| Crystal | Space group | Method | Result |
|---|---|---|---|
| Al | Fm-3m | DFT (r2SCAN) | volume of the unit cell 63.46 Å³; number of atoms in the cell 4 |
| BaHo2CuO5 | Pnma | revPBE+D3 | unit cell volume (36 atoms) 487.1 Å³ |
| aluminum indium nitride AlInN2 | P-4m2, #115 | N12 | unit cell volume 50.00 Å³; number of formula units Z 1 |
| Mn(NH3)2Cl2 | C2/m, #12 | r2SCAN+rVV10 | unit cell volume (Z = 2) 245.7 Å³ |
| HfMn5Rh6 | C2/m | DFT (r2SCAN) | unit cell volume (24 atoms) 347.8 Å³ |
| titanium tantalum carbide TiTa2C3 | C2/m, #12 | DFT (r2SCAN) | volume of the conventional unit cell (12 atoms) 129.6 Å³ |
| hcp cobalt | - | DFT (PBE) | unit cell volume 21.77 Å³; number of atoms in the cell 2 |
| intermetallic HfPt4 | I4/m, #87 | DFT (PBEsol) | unit cell volume (10 atoms) 158.4 Å³ |
| Cd2Be3Se4S | P21 | r2SCAN+rVV10 | cell volume V (Z = 2) 404.6 Å³ |
| hexagonal antiperovskite Ba3NBi | - | PET-OMAD-S+D3(BJ) (machine-learned potential) | unit cell volume (Z = 2) 311.2 Å³ |
| Gd3Ga5O12 | Ia-3d | DFT (r2SCAN) | volume of the unit cell (160 atoms) 1896 Å³ |
| magnesium zinc gallium oxide MgZnGa4O8 | F-43m, #216 | MACE-MPA-0+D3(BJ) (machine-learned potential) | cell volume 592.0 Å³; number of formula units Z 4 |